[DFT-r2SCAN] orthorhombic Cs2P2SO5 in Imm2, -1% (001) biaxial strain: longest distance from S to its first shell of neighbours = 2.137 Å, strain normal to the (001) plane = 0.814 %